DFT results

Compound & Symmetry & System & Method & Result \\
\hline
icosahedral boron arsenide (B6As) & - & (01-12) surface plane & the study of adsorption in HSE06 (starting from r²SCAN's structures) & oxygen adsorption energy calculated with the HSE06 hybrid functional 0.54 eV; sulfur adsorption energy calculated with the HSE06 hybrid functional -1.53 eV; HSE06 adsorption energy difference ΔE_O* − ΔE_S* 2.07 eV \\
Ru5V4Mg & P4/mmm, No. 123 & (001) surface plane & the study of adsorption in HSE06 (starting from r²SCAN's structures) & oxygen adsorption energy calculated with the HSE06 hybrid functional -1.307 eV \\